Calculated properties

When Ag2Ir2Ca3SrN2 in Pmna, #53 is calculated with DFT (r2SCAN), the cell volume (20 atoms) is 400.5 Å³.